Computed values

With BEEF-vdW, we obtain for rhombohedral Al3In4As2Sb5 (R3m) a wavenumber of the lowest-lying optical phonon at the Brillouin zone centre (negative if imaginary) of 21.87 cm⁻¹. Calculations on AlTe (P-3m1) with rVV10 yield a wavenumber of the lowest-lying optical phonon at the Brillouin zone centre (negative if imaginary) of 48.86 cm⁻¹. Calculations on SrMgCu2Zn2 (P-3m1) with PET-OMAD-S (machine-learned potential) yield a wavenumber of the lowest-lying optical phonon at the Brillouin zone centre (negative if imaginary) of 83.33 cm⁻¹. Calculations on tetragonal Sr2CsSbO (P4/mmm) with vdW-DF-C09 yield a wavenumber of the lowest-lying optical phonon at the Brillouin zone centre (negative if imaginary) of -56.43 cm⁻¹. With hybrid DFT (HSE06), we obtain for W (Pm-3n) (+0.75% biaxial strain in the (001) plane) a wavenumber of the lowest-lying optical phonon at the Brillouin zone centre (negative if imaginary) of 96.60 cm⁻¹. With DFT (PBEsol), we obtain for monoclinic SnSe2O6 (P21/c) (biaxial ε∥ = +2.4%, (100) plane) a wavenumber of the lowest-lying optical phonon at the Brillouin zone centre (negative if imaginary) of 15.34 cm⁻¹. With DFT (r2SCAN), we obtain for orthorhombic Sn2Cs2Cl5I (Amm2) (biaxial ε∥ = -1%, (001) plane) a wavenumber of the lowest-lying optical phonon at the Brillouin zone centre (negative if imaginary) of -45.96 cm⁻¹. With DFT (r2SCAN), we obtain for MoSi2-type PdTi2 (uniaxial [100] strain of -2.25%, laterally clamped) a wavenumber of the lowest-lying optical phonon at the Brillouin zone centre (negative if imaginary) of 158.0 cm⁻¹. Calculations on KAu2 (Imma) with DFT (PBEsol) yield a wavenumber of the lowest-lying optical phonon at the Brillouin zone centre (negative if imaginary) of 39.98 cm⁻¹. Calculations on rhombohedral Be5STe4 (R3m) (biaxial ε∥ = -1%, (10-10) plane) with DFT (PBEsol) yield a wavenumber of the lowest-lying optical phonon at the Brillouin zone centre (negative if imaginary) of 48.13 cm⁻¹. Calculations on tetragonal Zr2As (I4/mmm) with DFT (r2SCAN) yield a wavenumber of the lowest-lying optical phonon at the Brillouin zone centre (negative if imaginary) of 94.21 cm⁻¹. With DFT (r2SCAN), we obtain for tetragonal BeZnGe2Bi4 (I-4) a wavenumber of the lowest-lying optical phonon at the Brillouin zone centre (negative if imaginary) of 41.37 cm⁻¹.